formula & symmetry & system & method & remark & result & lab value \\
\hline
Hf$_2$MoS$_2$SnTe$_6$ & P2/m & - & PBEsol+DMFT & - & largest long-lived d-shell local moment in the paramagnetic state 1.953 Bohr magnetons; largest instantaneous d-shell magnetic moment 2.477 Bohr magnetons & - \\
Sc-Au-Zn-Ga compound ScAuZnGa & F-43m & - & r2SCAN & - & computed bandgap energy 0.00 eV & - \\
orthorhombic CKN & Pmmn & - & vdW-DF3-opt2, Reuss's bound, as under hydrostatic pressure & - & B$_0$ 18 GPa & CKN (cubic, Fm-3m): bulk modulus 14.3 GPa (single crystal, 298 K, derived from single-crystal elastic constants) \\
magnesium lead iodide MgPb$_2$I$_6$ & C2/m & +3% uniaxial strain along [010] & rVV10 & - & E(ε) − E(0) 2.374 meV atom⁻¹; σ (uniaxial, tension positive) 0.588 GPa & - \\
chalcopyrite CuBSe2 & I-42d & - & MACE-MPA-0 (machine-learned potential) & - & volume 17.6 Å³ per atom & - \\
low-temperature monoclinic BaBiO$_3$ & P2$_1$/c & substitutional F impurity at the O site, site 4e at 0.31 0.01 0.24, in the growth that favours it most & r2SCAN with HSE06 band edges & further charges may be stable & midgap formation energy 0.71 eV & - \\
La3NiPt & C2/m & - & r2SCAN & - & 5d-projected electron count per La site in the occupied bands 2.2; E$_F$-referenced center of mass of the occupied La 5d partial DOS -1.82 eV; 4f-projected electron count per La site in the occupied bands 0.2; E$_F$-referenced center of mass of the occupied La 4f partial DOS -1.76 eV; 3d-projected electron count per Ni site in the occupied bands 8.8; E$_F$-referenced center of mass of the occupied Ni 3d partial DOS -1.92 eV & - \\
TiFe4Ga & F-43m & - & r2SCAN & - & reflectance at a wavelength of 450 nm 56 %; reflectance at a wavelength of 550 nm 60 %; reflectance at a wavelength of 633 nm 57 %; reflectance at a wavelength of 650 nm 56 % & - \\
Ca-Au-In-Ga compound Ca$_2$Au$_2$In$_3$Ga & Cm & - & r2SCAN & - & DOS at the Fermi level 0.27 per eV per atom & - \\
In4Br3F & Pmn21 & - & r2SCAN+rVV10 & - & nearest-neighbour In–F distance 2.29 Å; nearest-neighbour In–Br distance 2.96 Å & - \\
Cs$_{10}$Nb$_2$Pb$_5$S$_8$Sn$_4$ & Cm & - & r2SCAN+rVV10 & - & crystallographic density D$_x$ 4.42 g cm⁻³; cohesive energy of the solid 3.49 eV per atom & - \\
manganese vanadium bromide Mn$_2$VBr$_6$ & C2/m & - & r2SCAN+U+rVV10 & - & convex hull distance ΔE$_{hull}$ 0.0 meV atom⁻¹; crystallographic density D$_x$ 4.46 g cm⁻³ & - \\